First-principles data

We ran r2SCAN on RbGdP4O12 (P21/c) and found that its average Bader volume of Rb is 27.1 Å³, its average Bader volume of Gd is 14.0 Å³, its average Bader volume of P is 2.9 Å³ and its average Bader volume of O is 15.8 Å³.
When Ba3CeAl2O8 (No. 164) is calculated with r2SCAN, the average Bader volume of Ba is 24.3 Å³, the average Bader volume of Ce is 14.9 Å³, the average Bader volume of Al is 3.6 Å³ and the average Bader volume of O is 16.4 Å³.
We ran r2SCAN on CaSiTeO6 (P-31c) and found that its average Bader volume of Ca is 12.2 Å³, its average Bader volume of Si is 2.6 Å³, its average Bader volume of Te is 8.5 Å³ and its average Bader volume of O is 13.9 Å³.
We ran r2SCAN+rVV10 on CsLiNp2Te4 (No. 63) and found that its average Bader volume of Cs is 37.9 Å³, its average Bader volume of Li is 3.8 Å³, its average Bader volume of Np is 24.5 Å³ and its average Bader volume of Te is 48.7 Å³.
We ran r2SCAN+rVV10 on KAgBr6 (P-1) and found that its average Bader volume of K is 21.4 Å³, its average Bader volume of Ag is 24.9 Å³ and its average Bader volume of Br is 35.3 Å³.
We ran r2SCAN on La12Ni6In (No. 204) and found that its average Bader volume of La is 28.7 Å³, its average Bader volume of Ni is 23.0 Å³ and its average Bader volume of In is 45.7 Å³.
When Ag6NiF12 (No. 148) is calculated with r2SCAN+U, the average Bader volume of Ag is 16.9 Å³, the average Bader volume of Ni is 8.4 Å³ and the average Bader volume of F is 13.2 Å³.
When olivine-type lithium cobalt phosphate is calculated with r2SCAN+U, the average Bader volume of Li is 3.1 Å³, the average Bader volume of Co is 9.6 Å³, the average Bader volume of P is 2.8 Å³ and the average Bader volume of O is 13.9 Å³.
When Ca2CoRhSn4 (No. 38) is calculated with r2SCAN, the average Bader volume of Ca is 14.1 Å³, the average Bader volume of Co is 17.4 Å³, the average Bader volume of Rh is 23.0 Å³ and the average Bader volume of Sn is 26.4 Å³.
When NaCrZr2F11 (No. 12) is calculated with r2SCAN+U, the average Bader volume of Na is 8.6 Å³, the average Bader volume of Cr is 10.3 Å³, the average Bader volume of Zr is 9.5 Å³ and the average Bader volume of F is 16.0 Å³.
When Ti6Sn2C (No. 225) is calculated with r2SCAN, the average Bader volume of Ti is 12.5 Å³, the average Bader volume of Sn is 28.7 Å³ and the average Bader volume of C is 14.0 Å³.
When Ti5Ag (Cmmm) is calculated with r2SCAN, the average Bader volume of Ag is 26.3 Å³.